First-principles data

We ran DFT (r2SCAN) on La3Ni4Ga2 in C2/m and found that its Ga-site Vzz is 7.91 ×10²¹ V/m², its Ga-site field-gradient asymmetry parameter is 0.33, its Ga quadrupolar coupling magnitude is 32.7 MHz and its highest-frequency Ga NQR line is 16.7 MHz. When scheelite-type KTcO4 is calculated with DFT (r2SCAN), the K-site Vzz is -0.80 ×10²¹ V/m², the K-site field-gradient asymmetry parameter is 0.00, the K quadrupolar coupling magnitude is 1.17 MHz, the highest-frequency K NQR line is 0.586 MHz, the Tc-site Vzz is 1.57 ×10²¹ V/m² and the Tc-site field-gradient asymmetry parameter is 0.00. We ran DFT (r2SCAN) on Pd4GaAs in Pnma and found that its Ga-site Vzz is 6.08 ×10²¹ V/m², its Ga-site field-gradient asymmetry parameter is 0.34, its Ga quadrupolar coupling magnitude is 25.1 MHz, its highest-frequency Ga NQR line is 12.8 MHz, its As-site Vzz is -4.10 ×10²¹ V/m² and its As-site field-gradient asymmetry parameter is 0.07. We ran r2SCAN+rVV10 on AuSnF6 in P-1 and found that its Sn-site Vzz is -16.2 ×10²¹ V/m² and its Sn-site field-gradient asymmetry parameter is 0.05. When LaY3Ga2 in Pmc21 is calculated with DFT (r2SCAN), the La-site Vzz is 10.2 ×10²¹ V/m², the La-site field-gradient asymmetry parameter is 0.45, the La quadrupolar coupling magnitude is 50.8 MHz and the highest-frequency La NQR line is 10.7 MHz. When BaLaCrO4 in I4mm is calculated with r2SCAN+U, the Ba-site Vzz is -3.69 ×10²¹ V/m², the Ba-site field-gradient asymmetry parameter is 0.01, the Ba quadrupolar coupling magnitude is 21.0 MHz, the highest-frequency Ba NQR line is 10.5 MHz, the La-site Vzz is -11.2 ×10²¹ V/m² and the La-site field-gradient asymmetry parameter is 0.00. We ran r2SCAN+rVV10 on Ti3NbS8 in R-3m and found that its Ti-site Vzz is -2.43 ×10²¹ V/m², its Ti-site field-gradient asymmetry parameter is 0.45, its Ti quadrupolar coupling magnitude is 14.5 MHz, its highest-frequency Ti NQR line is 3.04 MHz, its Nb-site Vzz is -4.55 ×10²¹ V/m² and its Nb-site field-gradient asymmetry parameter is 0.01. We ran r2SCAN+rVV10 on C6H4CuN6O2 in P21/m and found that its Cu-site Vzz is -12.0 ×10²¹ V/m², its Cu-site field-gradient asymmetry parameter is 0.06, its Cu quadrupolar coupling magnitude is 63.8 MHz and its highest-frequency Cu NQR line is 31.9 MHz. When Ag2TeO5 in Cc is calculated with DFT (r2SCAN), the Te-site Vzz is 10.9 ×10²¹ V/m² and the Te-site field-gradient asymmetry parameter is 0.17. When Zr3PdPtAuZn3 in P-6 is calculated with DFT (r2SCAN), the Zr-site Vzz is 3.33 ×10²¹ V/m², the Zr-site field-gradient asymmetry parameter is 0.66, the Zr quadrupolar coupling magnitude is 14.2 MHz, the highest-frequency Zr NQR line is 3.97 MHz, the Pd-site Vzz is 14.1 ×10²¹ V/m² and the Pd-site field-gradient asymmetry parameter is 0.00. When Ce2CuMnS5 in Cmc21 is calculated with DFT (r2SCAN), the Cu-site Vzz is 3.09 ×10²¹ V/m², the Cu-site field-gradient asymmetry parameter is 0.18, the Cu quadrupolar coupling magnitude is 16.4 MHz, the highest-frequency Cu NQR line is 8.26 MHz, the Mn-site Vzz is -2.70 ×10²¹ V/m² and the Mn-site field-gradient asymmetry parameter is 0.27. We ran DFT (r2SCAN) on Sr2RhCuZn6 in Fm-3m and found that its Sr-site Vzz is 0.00 ×10²¹ V/m², its Rh-site Vzz is 0.00 ×10²¹ V/m², its Cu-site Vzz is 0.00 ×10²¹ V/m², its Zn-site Vzz is -11.6 ×10²¹ V/m², its Zn-site field-gradient asymmetry parameter is 0.00 and its Zn quadrupolar coupling magnitude is 34.4 MHz.